Computed values

| formula | space group | case | method | remark | result |
|---|---|---|---|---|---|
| monoclinic BiO2 (bismuth oxide) | C2/c, No. 15 | - | r²SCAN+rVV10 | - | rigidity modulus 52 GPa; E 132 GPa |
| rhombohedral intermetallic Sc4Co2Pd | R-3m, No. 166 | - | r²SCAN | metallic, and in good metals electrons carry most of the heat | B/G ratio 2.02; longitudinal sound velocity 5.06 km s⁻¹; transverse sound velocity 2.76 km s⁻¹; average sound velocity 3.08 km s⁻¹; characteristic Debye temperature Θ 352 K; minimum lattice thermal conductivity 0.86 W/(m K) |
| rhombohedral intermetallic BaRhPt2Ga4 | R-3m, No. 166 | - | r²SCAN | - | elastic stiffness constant C11 177 GPa; elastic stiffness constant C12 84.7 GPa; elastic stiffness constant C13 49.9 GPa; elastic stiffness constant C33 113 GPa; elastic stiffness constant C44 37.1 GPa; elastic stiffness constant C14 -24.5 GPa |
| orthorhombic CaAlO4B | Ccc2, No. 37 | Si_B, in the growth that favours it most | r²SCAN with HSE06 band edges | further charges may be stable | formation energy (E_F = E_g/2) 0.64 eV |
| rhombohedral Ca2PCl | R-3m, No. 166 | - | GGA-PBEsol | - | static relative permittivity 14.0 |
| NaLuTi2O6 | Pmn21 | (010) surface | r²SCAN | - | specific surface energy 1.04 J m-2 |
| tetragonal intermetallic YNb2Pd9 | I4/mmm, No. 139 | - | r²SCAN | - | average Bader volume per Y atom 13.3 Å3; average Bader volume per Nb atom 12.9 Å3; average Bader volume per Pd atom 17.0 Å3 |
| Ni3Sn4(100) (C2/m)/BaCu2S2(100) (Pnma) | - | - | r²SCAN+rVV10 | - | d_min (film–substrate) 2.17 Å; interfacial dipole -0.498 eV |
| zircon-type TaBO4 | - | (101) surface plane | r²SCAN | - | surface electron affinity (semilocal DFT) 3.31 eV; surface IE (semilocal DFT) 7.36 eV |
| orthorhombic Bi2VO5 (bismuth vanadium oxide) | Ama2, No. 40 | - | r²SCAN+U | - | energy above hull (E_hull) 112 meV atom⁻¹; mass density 8.13 g/cm3; formation energy E_f calculated with spin–orbit coupling (SOC) -1.610 eV atom⁻¹ |
| Sc4PtGe3 | Pmm2 | - | r²SCAN | - | N(E_F) including spin-orbit coupling 0.59 per eV per atom |
| cubic TlHg2PaCl6 (thallium mercury protactinium chloride) | Fm-3m, No. 225 | - | r²SCAN+rVV10 | - | average Bader volume per Tl atom 31.5 Å3; average Bader volume per Hg atom 49.3 Å3; average Bader volume per Pa atom 17.5 Å3; average Bader volume per Cl atom 34.3 Å3 |
| orthorhombic BaZnZr2N4 (barium zinc zirconium nitride) | Cmcm, No. 63 | mobile holes (h⁺) | HSE06 + spin-orbit coupling | - | max. power factor/τ (T = 300 K) 12 ×10¹⁰ W/(m K² s); max. power factor/τ (T = 600 K) 25 ×10¹⁰ W/(m K² s); max. power factor/τ (T = 900 K) 35 ×10¹⁰ W/(m K² s) |
| GaP(110) (F-43m)/SiSe2(110) (Ibam) | - | - | r²SCAN+rVV10 | - | ideal work of separation (W_sep) 0.266 J m-2; d_min (film–substrate) 2.88 Å; interfacial dipole 0.511 eV |
| hexagonal NaBaP (sodium barium phosphide) | P-62m, No. 189 | - | r²SCAN + spin-orbit coupling | - | SOC-induced valence-band spin splitting 0.00 meV; SOC-induced conduction-band spin splitting 0.00 meV |
| NaInSe2(01-12) (R-3m) on a TaVO5(010) (Pnma) substrate | - | - | r²SCAN+rVV10 with HSE06 band edges | - | VBO (NaInSe2 − TaVO5) 1.59 eV; CBO (NaInSe2 − TaVO5) -0.12 eV |
| orthorhombic YWB4 (yttrium tungsten boride) | Pbam, No. 55 | - | r²SCAN shifted to the HSE06 gap | - | computed optical absorption onset relative to E_g 0.17 eV; direct optical absorption onset E_onset at 10 μm⁻¹ 0.96 eV; 589 nm absorption coefficient due to k-conserving transitions 53 per μm; ideal solar conversion efficiency of a 0.5 micron thick PV cell without phonon-assisted absorption 10.0 % |
| CoIr | C2/m | - | r²SCAN | - | volume 12.8 Å³/atom |
| hexagonal TlYSeTe | P-6m2, No. 187 | - | evGW0@r²SCAN | - | computed maximum gap around the Fermi energy 1.449 eV; computed ε(lowest unoccupied) − ε(highest occupied) 1.449 eV |
| orthorhombic In6AgZnAu4Y4Ca2 | Imm2, No. 44 | - | r²SCAN | - | average bond length from Zn to its 9 closest atoms 2.932 Å |
| C6H6O8N4 | P-1 | - | the RPA on formation and cohesion (on r²SCAN's orbitals) | - | E_coh (RPA) 4.21 eV atom⁻¹; ACFDT-RPA formation energy -0.24 eV atom⁻¹ |
| La2MoO6 | I41/acd | interstitial H | r²SCAN with HSE06 band edges | - | 0–0 transition energy for hole capture starting from charge state 0 2.99 eV; Franck–Condon relaxation energy on hole trapping by the 0 charge state 0.92 eV; mean phonon energy ħω for hole capture at q = 0 77 meV; lower limit of the Huang-Rhys parameter for hole capture at q = 0 12.0; classical energy barrier for hole capture by multiphonon emission at charge 0 1.15 eV; peak photon energy emitted if hole capture by the 0 charge state is radiative 2.06 eV |
| tetragonal Mg2HgO3 (magnesium mercury oxide) | P42/mmc, No. 131 | - | LAK | - | electron band mass 0.28 m0 |
| orthorhombic Rb2CmCl5 | Pnma, No. 62 | - | r²SCAN+rVV10 | - | Rb 4p electron count per atom (filled states) 6.0; Rb 4p-band center vs. VBM (occupied states) -8.35 eV; per-atom curium 6d orbital population (occupied states) 1.7; per-atom curium 5f orbital population (occupied states) 7.1; centre of the filled Cm 5f band with respect to the valence band maximum -1.16 eV; Cl 3p electron count per atom (filled states) 5.5 |